| formula | symmetry | system | method | result |
|---|---|---|---|---|
| (100) PtYSb surface | F-43m | YSb-terminated, with Pt beneath, from the bulk band edges | r2SCAN | surface ionization energy 3.40 eV |
| Ta$_4$LaO$_{12}$ | Im-3m | - | r2SCAN | shear modulus 116.8 GPa; Young's modulus 297 GPa |